Task: estimate the r2SCAN result for cubic caesium antimonide.
Answer: r2SCAN-calculated ε_inf 6.62

Q: What does r2SCAN give for Ba2ThSnO6 (space group R-3)?
A: The r2SCAN-calculated ε_inf is 4.07.

Q: What does r2SCAN give for monoclinic CaCdB₂O₅ (space group Pc)?
A: The r2SCAN-calculated ε_inf is 3.07.

Q: What does r2SCAN give for Ac3GaO6 (space group P21/c)?
A: The r2SCAN-calculated ε_inf is 4.33.

Q: What does r2SCAN give for rhombohedral CaPb(CN₂)₂ (space group R3̄m)?
A: The r2SCAN-calculated ε_inf is 4.26.

Task: estimate the r2SCAN result for La2NBr2F (space group Ibam).
Answer: r2SCAN-calculated ε_inf 4.55

Q: What does r2SCAN give for NaMgCl3 (space group R-3)?
A: The r2SCAN-calculated ε_inf is 2.61.

Task: estimate the r2SCAN result for La(OH)2Br (space group P21/m).
Answer: r2SCAN-calculated ε_inf 3.63